Simulation summary

Within r²SCAN+D3(BJ)-ATM, Fr₂CdTe₂ [Ibam, No. 72] is found to have an orientationally averaged electronic relative permittivity εr,∞ of 4.484 and a zero-frequency electronic refractive index (directional average) of 2.118. Within DFT-PBEsol, YAlCO [R3̄m, No. 166] (remark: doubtful) is found to have an orientationally averaged electronic relative permittivity εr,∞ of 9.085 and a zero-frequency electronic refractive index (directional average) of 3.014. Within DFT-PBEsol, Mg3HgZn4Te8 [P3m1] (remark: doubtful) is found to have an orientationally averaged electronic relative permittivity εr,∞ of 8.191, a κl,avg (300 K) of 2.623 W/m·K, a κL perpendicular to c at 300 K of 3.267 W/m·K, a c-axis lattice thermal conductivity at 300 K of 1.335 W/m·K, a mean κ_lat of the monoisotopic crystal at T = 300 K of 2.674 W/m·K and a zero-frequency electronic refractive index (directional average) of 2.862. Within r²SCAN+D3(BJ)-ATM, K₂ZnSiS₄ [I4̄, No. 82] is found to have an orientationally averaged electronic relative permittivity εr,∞ of 4.075, a zero-frequency electronic refractive index (directional average) of 2.019 and a birefringence n∥ − n⊥ relative to the optic axis of -0.075. Within r²SCAN+D3(BJ)-ATM, Li₂SiSe₃ [Cc, No. 9] is found to have an orientationally averaged electronic relative permittivity εr,∞ of 4.688 and a zero-frequency electronic refractive index (directional average) of 2.165. Within DFT-r2SCAN, Bi₂O₂S [Pnnm, No. 58] is found to have an orientationally averaged electronic relative permittivity εr,∞ of 9.201 and a zero-frequency electronic refractive index (directional average) of 3.033. Within HLE16, CdSnSeO₆ [P312, No. 149] is found to have an orientationally averaged electronic relative permittivity εr,∞ of 3.501 and a zero-frequency electronic refractive index (directional average) of 1.871. Within DFT-PBEsol, YLu₂TaO₇ [Cmcm, No. 63] is found to have an orientationally averaged electronic relative permittivity εr,∞ of 4.755 and a zero-frequency electronic refractive index (directional average) of 2.180. ordered Cd₀.₅Mg₀.₅S₀.₅Se₀.₅ [Pmn2₁, No. 31] was studied in DFT-r2SCAN, where its orientationally averaged electronic relative permittivity εr,∞ equals 4.780 and its zero-frequency electronic refractive index (directional average) equals 2.186. Cd₂ThS₄ [Cmmm, No. 65] was studied in r²SCAN+D3(BJ)-ATM (remark: doubtful), where its orientationally averaged electronic relative permittivity εr,∞ equals 6.883 and its zero-frequency electronic refractive index (directional average) equals 2.624. Within DFT-PBEsol, ordered Mg₀.₅Zn₀.₂₅Cd₀.₂₅Te [Pm, No. 6] ((001) plane strained biaxially by +2.4%) (remark: doubtful) is found to have an orientationally averaged electronic relative permittivity εr,∞ of 7.072 and a zero-frequency electronic refractive index (directional average) of 2.659. ZrSn₂C₃ [Imm2, No. 44] was studied in DFT-PBEsol (remark: doubtful), where its orientationally averaged electronic relative permittivity εr,∞ equals 11.59, its κl,avg (300 K) equals 51.83 W/m·K, its mean κ_lat of the monoisotopic crystal at T = 300 K equals 66.10 W/m·K and its zero-frequency electronic refractive index (directional average) equals 3.404. Within DFT-PBEsol, SrSiAs2 [I-42d] (remark: doubtful) is found to have an orientationally averaged electronic relative permittivity εr,∞ of 11.69 and a zero-frequency electronic refractive index (directional average) of 3.420. Ca₄SeSF₄ [C2/m, No. 12] was studied in DFT-PBEsol, where its orientationally averaged electronic relative permittivity εr,∞ equals 3.588 and its zero-frequency electronic refractive index (directional average) equals 1.894. MgZnSb2O7 [C2] was studied in DFT-r2SCAN, where its orientationally averaged electronic relative permittivity εr,∞ equals 3.442 and its zero-frequency electronic refractive index (directional average) equals 1.855. Zn2AsN3 [Cmc21] was studied in DFT (LDA), where its orientationally averaged electronic relative permittivity εr,∞ equals 6.230 and its zero-frequency electronic refractive index (directional average) equals 2.496.